Computed values

formula & symmetry & method & remark & result \\
\hline
CaLaRhPt & Amm2 & GGA-PBEsol & - & cell volume (Z = 2) 179.9 Å³ \\
LiInW2O8 & C2/c & r²SCANh & - & cell volume (48 atoms) 546.2 Å³ \\
strontium sulfate (SrSO4) & I41/a & r²SCAN & - & cell volume 306.5 Å³; number of formula units Z 4 \\
FrPtF6 & R-3m & r²SCAN & doubtful: two programs disagree under PBEsol & cell volume (hexagonal axes, 24 atoms) 456.9 Å³; volume per atom 19.04 Å³ \\
RuNi3Si4 & R3 & PET-OMat-S (machine-learned potential) & - & cell volume (hexagonal axes) 283.2 Å³; number of formula units Z 3 \\
Hf3Zr3ReBi2 & Ama2 & r²SCAN & - & cell volume 814.0 Å³; number of formula units Z 4 \\
CuPt-ordered GaAlAs2 & R3m & r²SCAN+rVV10 & - & cell volume (hexagonal axes, 12 atoms) 271.6 Å³ \\
TiHfCN & P4/mmm & GGA-PBEsol & - & cell volume (4 atoms) 43.41 Å³ \\
fluorite cadmium fluoride & Fm-3m & PET-MAD-S 1.6 (machine-learned potential) & - & cell volume 155.9 Å³; number of atoms in the cell 12 \\
β-tantalum oxynitride & - & r²SCAN+rVV10 & - & cell volume 127.2 Å³; number of formula units Z 4; volume per atom 10.60 Å³ \\
Li3Ba2AgTe4 & Pmc21 & r²SCAN+rVV10 & - & cell volume (Z = 4) 1158 Å³ \\
K2AgRhH6 & P-3m1 & LAK & - & cell volume (Z = 1) 153.9 Å³; volume per atom 15.39 Å³ \\